r2SCAN meta-GGA run on Fe₄MnB₂P in I4/mcm finished: logarithmic volume derivative of the magnetic moment = 1.33, bulk modulus (K) = 195 GPa
r2SCAN meta-GGA run on Y2Mg3 in P4/mmm finished: logarithmic volume derivative of the magnetic moment = 0.06, bulk modulus (K) = 42.6 GPa
r2SCAN meta-GGA run on LaFe3 in R-3m finished: logarithmic volume derivative of the magnetic moment = 0.73, bulk modulus (K) = 79.8 GPa
r2SCAN meta-GGA run on intermetallic NdCoGa in Pnma (remark: 4f moments left out) finished: logarithmic volume derivative of the magnetic moment = 1.28, bulk modulus (K) = 70.1 GPa
r2SCAN meta-GGA run on Co4AuGa5 in P4/mmm finished: logarithmic volume derivative of the magnetic moment = 1.95, bulk modulus (K) = 161 GPa
r2SCAN meta-GGA run on HfCo₄B₄ (hafnium cobalt boride) in P4₂/n finished: logarithmic volume derivative of the magnetic moment = 4.24, bulk modulus (K) = 256 GPa
r2SCAN meta-GGA run on intermetallic Ti₅MnIr₆ in Immm finished: logarithmic volume derivative of the magnetic moment = 0.61, bulk modulus (K) = 234 GPa
r2SCAN meta-GGA run on intermetallic Y₄ZrIn₅ in P4/mmm finished: logarithmic volume derivative of the magnetic moment = 0.30, bulk modulus (K) = 66.7 GPa
r2SCAN meta-GGA run on intermetallic La₄CoPd₃ in Pmm2 finished: logarithmic volume derivative of the magnetic moment = 3.03, bulk modulus (K) = 61.8 GPa
r2SCAN meta-GGA run on intermetallic Lu₂FeGa₈ in P4/mmm finished: logarithmic volume derivative of the magnetic moment = 1.80, bulk modulus (K) = 82.4 GPa
r2SCAN meta-GGA run on PtY₂GeSi in C2/m finished: logarithmic volume derivative of the magnetic moment = -4.02, bulk modulus (K) = 101 GPa
r2SCAN meta-GGA run on intermetallic CeIr₅ in P6/mmm finished: logarithmic volume derivative of the magnetic moment = 12.5, bulk modulus (K) = 252 GPa
r2SCAN meta-GGA run on Gd₃Co₁₁B₄ (gadolinium cobalt boride) in P6/mmm finished: logarithmic volume derivative of the magnetic moment = 0.44, bulk modulus (K) = 178 GPa
r2SCAN meta-GGA run on MnSc₃S₆ (manganese scandium sulfide) in R3 finished: logarithmic volume derivative of the magnetic moment = 0.48, bulk modulus (K) = 82.5 GPa
r2SCAN meta-GGA run on Cr₂CAs in R3̄m finished: logarithmic volume derivative of the magnetic moment = 1.00, bulk modulus (K) = 166 GPa
r2SCAN meta-GGA run on YbMn6Ge6 in Amm2 finished: logarithmic volume derivative of the magnetic moment = 1.29, bulk modulus (K) = 61.9 GPa
r2SCAN meta-GGA run on Cr2RhIr in Cmmm finished: logarithmic volume derivative of the magnetic moment = 1.30, bulk modulus (K) = 206 GPa
r2SCAN meta-GGA run on ordered Sr₀.₃₇₅Ca₀.₆₂₅ in P4mm finished: logarithmic volume derivative of the magnetic moment = -0.16
r2SCAN meta-GGA run on Yb₂Co₁₂P₇ (ytterbium cobalt phosphide) in P6̄ finished: logarithmic volume derivative of the magnetic moment = 1.20, bulk modulus (K) = 195 GPa
r2SCAN meta-GGA run on intermetallic Pt₂NiIn in I4/mmm finished: logarithmic volume derivative of the magnetic moment = 1.12, bulk modulus (K) = 194 GPa
r2SCAN meta-GGA run on intermetallic Zr₃Ni₈Al in R3m finished: logarithmic volume derivative of the magnetic moment = 3.74, bulk modulus (K) = 181 GPa
r2SCAN+rVV10 run on MnPdTe₄ (manganese palladium telluride) in C2/m finished: logarithmic volume derivative of the magnetic moment = 0.63, bulk modulus (K) = 44.9 GPa
r2SCAN meta-GGA run on intermetallic Ba₈SrAu₄ in C2/m finished: logarithmic volume derivative of the magnetic moment = -3.15, bulk modulus (K) = 14.0 GPa
r2SCAN+U run on CoGa2F9 in C2/m finished: logarithmic volume derivative of the magnetic moment = 0.00, bulk modulus (K) = 109 GPa
r2SCAN meta-GGA run on Ti₃Co₅B₂ (titanium cobalt boride) in P4/mbm finished: logarithmic volume derivative of the magnetic moment = 2.05, bulk modulus (K) = 216 GPa
r2SCAN meta-GGA run on Ag3CrS4 in I-42m finished: logarithmic volume derivative of the magnetic moment = 1.22, bulk modulus (K) = 63.1 GPa
r2SCAN meta-GGA run on intermetallic Fe₂CoPd₃ in Cmmm finished: logarithmic volume derivative of the magnetic moment = 0.35, bulk modulus (K) = 176 GPa
r2SCAN+rVV10 run on intermetallic BaSrIr in P2₁/m finished: logarithmic volume derivative of the magnetic moment = -0.07, bulk modulus (K) = 21.2 GPa
r2SCAN meta-GGA run on GaIr₂O₆ (gallium iridium oxide) in P321 finished: logarithmic volume derivative of the magnetic moment = 1.37, bulk modulus (K) = 248 GPa
r2SCAN meta-GGA run on V5PdPt4 in P4/mmm finished: logarithmic volume derivative of the magnetic moment = 4.51, bulk modulus (K) = 207 GPa
r2SCAN meta-GGA run on PrCr2Si2C in P4/mmm (remark: 4f moments left out) finished: logarithmic volume derivative of the magnetic moment = 1.79, bulk modulus (K) = 143 GPa
r2SCAN meta-GGA run on La3YMg4 in P4/mmm finished: logarithmic volume derivative of the magnetic moment = 2.74, bulk modulus (K) = 36.1 GPa